DFT results

Q: What does r²SCAN with HSE06 band edges give for In-site Mg in w-indium nitride (μ_i fixed by the host's decomposition phases)?
A: The E_f(q = 0, E_F = E_VBM) is 1.79 eV and the E_f(q = -1, E_F = E_VBM) is 1.83 eV.

Task: estimate the DFT-r2SCAN result for Ir2Ru2Ni (space group C2/c, no. 15).
Answer: Ni 3d orbital occupancy per atom 8.8, occupied Ni 3d band centre relative to E_F -2.19 eV, Ru 4d orbital occupancy per atom 7.2, occupied Ru 4d band centre relative to E_F -3.43 eV, Ir 5d orbital occupancy per atom 7.8 and occupied Ir 5d band centre relative to E_F -4.02 eV

Q: What does r²SCAN+rVV10 shifted to the HSE06 gap give for C9H8N2O2S (space group P21)?
A: The long-wavelength limit of the optical refractive index n_∞ is 1.80, the clamped-ion dielectric permittivity ε(∞) is 3.25, the n(589 nm) is 1.85, the birefringence in the long-wavelength limit is 0.064, the optical birefringence at 589 nm is 0.061 and the constringence is 23.

Task: estimate the r²SCAN+U result for Sr5Cr3O12F (space group P63).
Answer: m*_DOS (electrons) 6.8 m0, conduction band effective density of states N_c at room temperature 4.4e+20 per cm³, energy of the next same-spin conduction band above the lowest conduction band 0.00 eV, opposite-spin CB edge relative to the overall CB minimum 0.86 eV, effective mass of a hole (m*_h) 34 m0 and hole density-of-states effective mass 11 m0

Q: What does r²SCAN+rVV10 give for NpTlLiCl5 (space group C2/c, no. 15)?
A: The m*_DOS (electrons) is 21 m0, the conduction band effective density of states N_c at room temperature is 2.3e+21 per cm³, the energy of the next same-spin conduction band above the lowest conduction band is 0.08 eV, the effective mass of a hole (m*_h) is 35 m0, the hole density-of-states effective mass is 16 m0 and the hole effective density of states (Nv) at room temperature is 1.6e+21 per cm³.

Q: What does r²SCAN+rVV10 give for MgCaSe2 (space group Cmcm, no. 63)?
A: The E(VB) − E(VB−1) is 0.05 eV.

Q: What does TPSS give for hafnium diselenide (space group Pca2_1, no. 29)?
A: The hole conductivity effective mass (directional harmonic mean) is 0.275 m0.

Q: What does DFT-r2SCAN give for GaPtTa (space group F-43m, no. 216)?
A: The Ta 5d orbital occupancy per atom is 3.8, the band center ε_5d − E_VBM of occupied Ta states is -2.25 eV, the Pt 5d orbital occupancy per atom is 8.7, the band center ε_5d − E_VBM of occupied Pt states is -4.28 eV, the Ga 4s orbital occupancy per atom is 1.2 and the band center ε_4s − E_VBM of occupied Ga states is -6.45 eV.

Task: estimate the r²SCAN+rVV10 result for Sr4N2AtBr (space group R-3m, no. 166).
Answer: bromine electric field gradient (V_zz) 5.33 ×10²¹ V/m², electric field gradient asymmetry η at the bromine nucleus 0.00, abs(C_Q) for Br 39.8 MHz and highest Br NQR frequency 19.9 MHz

Q: What does r²SCAN+rVV10 give for α-gallium germanium telluride?
A: The theoretical direct band gap is 0.53 eV and the theoretical band-gap energy (incl. SOC) is 0.46 eV.

Q: What does DFT-r2SCAN give for φ-In2Ag (space group I4/mcm, no. 140) (at 2 GPa)?
A: The softest optical mode frequency at q = 0 (negative if unstable) is 48.54 1/cm.

Task: estimate the DFT-r2SCAN result for GaTi2C MAX phase (300 K).
Answer: frequency ω at which the normalized cumulative κ_L reaches 50% 68 1/cm and frequency ω at which the normalized cumulative κ_L reaches 90% 239 1/cm

Task: estimate the DFT-r2SCAN result for Al3Cu2Co (space group P4/mmm, no. 123).
Answer: mass per unit volume 5.963 g/cm3, nearest-neighbor distance averaged over all atoms 2.507 Å, cell length a 2.914 Å, unit cell dimension c 8.757 Å and avg. NN distance at the Co site (10 neighbors) 2.543 Å

Q: What does DFT-r2SCAN give for SnNaS2 (space group R-3m, no. 166)?
A: The free-carrier plasma frequency is 3.06 eV, the root-mean-square Fermi velocity is 3.66 ×10⁵ m/s, the ρ_0 × λ is 20.7 ×10⁻¹⁶ Ω m², the minimum plasma frequency is 2.03 eV, the max. plasma freq. is 3.46 eV and the ρ_0λ along the best axis is 16.6 ×10⁻¹⁶ Ω m².

Task: estimate the DFT-r2SCAN result for GaRh3Ni3 (space group R-3, no. 148).
Answer: J_s 0.49 T and P(E_F) -54 %

Task: estimate the DFT-r2SCAN result for Pd6TiLa (space group P4/mmm, no. 123) (remark: metallic, and in good metals electrons carry most of the heat).
Answer: bulk modulus divided by modulus of rigidity 2.46, longitudinal acoustic velocity 4.68 km/s, transverse sound velocity 2.40 km/s, mean acoustic wave velocity 2.69 km/s, θ_Debye 314 K and minimal lattice thermal conductivity (k_min) 0.81 W/m·K

Task: estimate the DFT-r2SCAN result for Pt6IrMn (space group C2/m, no. 12).
Answer: mean atomic volume 15.0 Å^3/atom

Task: estimate the r²SCAN + spin-orbit coupling result for yttrium(III) selenide (space group C2/m, no. 12).
Answer: undoped thermopower at 900 K with ∇T along the direction of best electrical conduction -391 uV/K, zero-doping Seebeck coefficient at 900 K in the second most conductive principal direction -334 uV/K and zero-doping Seebeck coefficient at 900 K in the third most conductive principal direction -220 uV/K

Q: What does DFT-HSE06 give for RbBiCr4O14 (space group P21/c)?
A: The theoretical direct band gap is 3.46 eV, the theoretical band-gap energy (incl. SOC) is 3.33 eV and the theoretical lowest direct energy gap with spin–orbit effects is 3.36 eV.

Q: What does DFT-HSE06 give for O-site C in rock-salt barium oxide (remark: further charges may be stable)?
A: The trap level E_t − E_v (1-/0) is 2.77 eV and the trap depth E_c − E_t (1-/0) is 0.55 eV.

Task: estimate the DFT-r2SCAN result for GaCu4Zr (space group F-43m, no. 216).
Answer: absorptive part of the interband relative permittivity at 3 eV 12 and absorptive part of the interband relative permittivity at 5 eV 11

Task: estimate the DFT-HSE06 result for Ti2CO (space group I4_1/amd, no. 141).
Answer: theoretical band-gap energy 0.00 eV

Task: estimate the DFT-r2SCAN result for copper molybdate (space group P4/nbm, no. 125) (remark: doubtful: two programs disagree under PBEsol).
Answer: imaginary part of the refractive index at 193 nm 1.415

Task: estimate the DFT-HSE06 result for Au-site Pt (site 4 of 5) in AlAu14Mg (space group P4/mmm, no. 123) (1 of 28 replaced).
Answer: N(E) within ~0.4 eV of E_F 0.275 states/eV per atom